formula	space group	method	abs. cross section per particle volume (small sphere in water, 400–700 nm) [μm²/μm³]	abs. cross section per particle volume (small sphere in water, 700–1350 nm) [μm²/μm³]
ZrIr6Zn5	Cmmm	r²SCAN	14	7.5
Rb2Pd3P2	C2	r2SCAN+rVV10	21	6.6
NbVMoRu	F-43m	r²SCAN	8.1	2.4
Y6C2ON2	C2/m	r²SCAN	16	6.9
Mg3Pd4Si	I4/mmm	r²SCAN	33	3.2
AuTi3S6	R-3	r²SCAN	15	6.6
SrAgIn4	Cmcm	r²SCAN	13	2.8
Ba3Pd7Cu2	R-3m	r²SCAN	15	3.2